DFT results

| compound | space group | theory | result |
|---|---|---|---|
| monoclinic Ge3 Mo1 Si1 Ti1 | C2, monoclinic | PBEsol | unit cell volume 177.0 Å³; number of atoms in the cell 12 |
| CaFe2O4-type CaCo₂O₄ | - | PET-OMat-S (machine-learned potential) | volume of the unit cell (Z = 4) 268.8 Å³; volume per atom 9.602 Å³ |
| trigonal Fe4 K2 O7 | P3̄1m, trigonal | r2SCAN | unit cell volume (Z = 1) 159.0 Å³; volume per atom 12.23 Å³ |
| orthorhombic Al1 Cu1 Se4 Si1 | Aem2, orthorhombic | PBE | volume of the conventional unit cell 660.5 Å³; number of atoms in the cell 28 |
| hexagonal Al1 Mn3 Nb1 Zr1 | P6₃mc, hexagonal | r2SCAN | unit-cell volume 190.0 Å³; number of formula units Z 2 |
| KNa3Cd4F12 | Im-3 | r2SCAN | volume of the unit cell 590.8 Å³; number of formula units Z 2 |
| monoclinic Nb3 Ru2 V1 | Pm, monoclinic | MACE-MPA-0 (machine-learned potential) | unit cell volume (6 atoms) 95.17 Å³ |
| cubic Li1 Pt1 V1 Zn1 | F4̄3m, cubic | optB88-vdW | cell volume (16 atoms) 219.2 Å³; volume per atom 13.70 Å³ |
| orthorhombic Ge2 I8 K3 Rb1 | Amm2, orthorhombic | HSE06 | unit cell volume 1242 Å³; number of formula units Z 2 |
| MnP-type nickel monosilicide | Pnma, orthorhombic | AM05 | unit-cell volume (8 atoms) 93.81 Å³; volume per atom 11.73 Å³ |
| monoclinic Ge1 O4 Si1 | P2₁, monoclinic | PBEsol | unit cell volume 352.1 Å³; number of atoms in the cell 24 |
| NbN | Fm-3m | AM05 | unit cell volume (8 atoms) 85.52 Å³ |